DFT results

EuLaO₃ in P3m1, trigonal was studied in DFT (r2SCAN), where its volume of the unit cell (5 atoms) equals 77.00 Å³.
Within DFT-LDA, AlTi₂N MAX phase is found to have a volume of the unit cell of 100.2 Å³ and a number of atoms in the cell of 8.
Within PET-OMAD-S (machine-learned potential), SiSn in F-43m is found to have a volume of the unit cell of 215.3 Å³ and a number of formula units Z of 4.
Within TM, Pt₃PdGe₈ in Pm3̄m, cubic is found to have a volume of the unit cell (12 atoms) of 213.3 Å³ and a volume per atom of 17.77 Å³.
Within LAK, PdW₃ in Pm3̄n, cubic is found to have a volume of the unit cell (8 atoms) of 127.2 Å³.
Within SevenNet-0+D3(BJ) (machine-learned potential), Cs₂O₈IBr in I4̄m2, tetragonal is found to have a volume of the unit cell of 520.3 Å³, a number of formula units Z of 2 and a volume per atom of 21.68 Å³.
W₃Cr₂Ba₆O₁₈ in R3̄m, rhombohedral was studied in PBE+U, where its volume of the unit cell (hexagonal axes) equals 1219 Å³ and its number of formula units Z equals 3.
Within PBE+D3(BJ), Bi₄S₃Te₃ in C2/m, monoclinic is found to have a volume of the unit cell of 606.2 Å³ and a number of formula units Z of 2.
Within DFT (r2SCAN), Hg₅Ba in P6/mmm, hexagonal is found to have a volume of the unit cell of 170.2 Å³ and a number of atoms in the cell of 6.
Al₂GaSb₃ in Imm2, orthorhombic was studied in SCAN+rVV10, where its volume of the unit cell (12 atoms) equals 347.9 Å³ and its volume per atom equals 28.99 Å³.
Within DFT (PBEsol), ordered Ga₀.₅Al₀.₅As in Cm, monoclinic is found to have a volume of the unit cell (16 atoms) of 368.0 Å³.
Ni₃Fe₂Mn₂ in Imm2, orthorhombic was studied in DFT (r2SCAN) (remark: doubtful), where its volume of the unit cell (14 atoms) equals 168.3 Å³ and its volume per atom equals 12.02 Å³.
Mo₂PmRbO₈ in P3̄m1, trigonal was studied in DFT (r2SCAN), where its volume of the unit cell (12 atoms) equals 247.7 Å³.
Within DFT (r2SCAN), WNb₃O₈ in Cmmm, orthorhombic is found to have a volume of the unit cell of 278.9 Å³ and a number of atoms in the cell of 24.
Bi2SbAsSeTe5 in Pm was studied in PET-OMAD-S+D3(BJ) (machine-learned potential), where its volume of the unit cell equals 286.4 Å³ and its number of formula units Z equals 1.
Within MACE-MPA-0 (machine-learned potential), Sr₂Na₅As₃ in I4/mmm, tetragonal is found to have a volume of the unit cell of 561.3 Å³ and a number of atoms in the cell of 20.
Within DFT (PBEsol), TiHfWO₆ in P1, triclinic is found to have a volume of the unit cell of 189.9 Å³ and a number of formula units Z of 1.
MnCd₄Te₅ in Imm2, orthorhombic was studied in DFT (PBE), where its volume of the unit cell equals 697.9 Å³ and its number of formula units Z equals 2.
Within rev-vdW-DF2, Sn₂ZrS₄Se₂ in Cm, monoclinic is found to have a volume of the unit cell (Z = 2) of 438.2 Å³ and a volume per atom of 24.34 Å³.
Within DFT (PBEsol), rocksalt lead sulphide is found to have a volume of the unit cell (Z = 4) of 204.7 Å³ and a volume per atom of 25.59 Å³.
Within MACE-MPA-0+D3(BJ) (machine-learned potential), Mg6SeTe5 in Cm is found to have a volume of the unit cell of 762.4 Å³, a number of formula units Z of 2 and a volume per atom of 31.77 Å³.
Within HISS, Zn₃Zr₂Ti in P4/mmm, tetragonal is found to have a volume of the unit cell of 104.0 Å³ and a number of formula units Z of 1.
Within revTPSS, MgGaInSe₄ in R3m, rhombohedral is found to have a volume of the unit cell (hexagonal axes) of 541.1 Å³ and a number of atoms in the cell of 21.
Within DFT-LDA, half-Heusler RuNbSb is found to have a volume of the unit cell of 228.5 Å³ and a number of formula units Z of 4.
Gd₁₀C₄Cl₁₇ in P1̄, triclinic was studied in r²SCAN+rVV10, where its volume of the unit cell (31 atoms) equals 780.3 Å³ and its volume per atom equals 25.17 Å³.
Within LAK, ZrMg in P4/nmm, tetragonal (remark: doubtful: it relaxed to a cell whose proportions differ from the given one's by over 8%) is found to have a volume of the unit cell of 93.29 Å³ and a number of formula units Z of 2.
AcTa3O9 in Pnma was studied in DFT (r2SCAN), where its volume of the unit cell (Z = 4) equals 649.0 Å³.
SrHf2Se4 in P2/m was studied in r²SCAN+rVV10, where its volume of the unit cell equals 179.3 Å³ and its number of formula units Z equals 1.
Within r²SCAN+rVV10, Hf₂CsGe₂As₂ in I4/mmm, tetragonal is found to have a volume of the unit cell (Z = 2) of 316.5 Å³.
Within DFT (r2SCAN), HoSeF in P4/nmm, tetragonal is found to have a volume of the unit cell (6 atoms) of 104.2 Å³ and a volume per atom of 17.37 Å³.
AgCoTi₆ in I4/mmm, tetragonal was studied in r²SCAN+rVV10, where its volume of the unit cell (Z = 2) equals 253.0 Å³ and its volume per atom equals 15.82 Å³.
Within DFT (r2SCAN), ordered NaCaAs₀.₇₅P₀.₂₅ in P4̄3m, cubic is found to have a volume of the unit cell of 325.4 Å³, a number of atoms in the cell of 12 and a volume per atom of 27.11 Å³.